Calculated properties

At the r²SCAN+D3(BJ) level, Hf₄Au₄BiSb₃ (space group Fmm2, orthorhombic) shows a unit cell volume (48 atoms) of 1124 Å³.

At the r²SCAN+rVV10 level, Ca₂VN₃ (space group C2/c, monoclinic) shows a unit cell volume of 663.4 Å³ and a number of atoms in the cell of 48.

According to LDA, Ba₂SnTiO₆ (space group Fm3̄m, cubic) has a unit cell volume of 518.8 Å³, a number of atoms in the cell of 40 and a volume per atom of 12.97 Å³.

According to LAK, Be₃Mn₄Si₃O₁₂S (space group P4̄3n, cubic) has a unit cell volume of 572.2 Å³ and a number of formula units Z of 2.

At the r²SCAN+rVV10 level, cotunnite-type PbBr₂ shows a unit cell volume of 362.4 Å³, a number of atoms in the cell of 12 and a volume per atom of 30.20 Å³.

At the GFN1-xTB (tight binding) level, ordered AgCl₀.₅Br₀.₅ (space group P4/nmm, tetragonal) shows a unit cell volume (8 atoms) of 188.2 Å³.

According to r2SCAN, Mg₄Pt₂PdZn (space group C2/m, monoclinic) has a unit cell volume of 252.6 Å³, a number of formula units Z of 2 and a volume per atom of 15.79 Å³.

According to rev-vdW-DF2, ordered PtS₀.₂₅Se₁.₇₅ (space group Pm, monoclinic) has a unit cell volume of 243.8 Å³ and a number of atoms in the cell of 12.

At the optB88-vdW level, TeSe₂ (space group C2, monoclinic) shows a unit cell volume of 171.3 Å³, a number of atoms in the cell of 6 and a volume per atom of 28.54 Å³.

According to PBEsol, HfCo₄Ge₆ (space group I4̄2m, tetragonal) has a unit cell volume of 318.0 Å³ and a number of formula units Z of 2.

According to PET-OMAD-S (machine-learned potential), cubic PbHfO₃ (space group Pm3̄m, cubic) has a unit cell volume (Z = 1) of 69.38 Å³ and a volume per atom of 13.88 Å³.

At the r2SCAN level, Ba3MgGeN4 (space group Pnna) shows a unit cell volume of 667.1 Å³, a number of atoms in the cell of 36 and a volume per atom of 18.53 Å³.

At the PBE level, K₄SnO₄ (space group P1̄, triclinic) shows a unit cell volume (18 atoms) of 377.5 Å³ and a volume per atom of 20.97 Å³.

According to r2SCAN, CaN₄ (space group Pnma, orthorhombic) has a unit cell volume (20 atoms) of 253.2 Å³.

According to r2SCAN, Ba6Ir (space group Pnma) has a unit cell volume of 1640 Å³, a number of formula units Z of 4 and a volume per atom of 58.57 Å³.

According to r2SCAN, CoTeSe (space group P2/m) has a unit cell volume (6 atoms) of 119.2 Å³.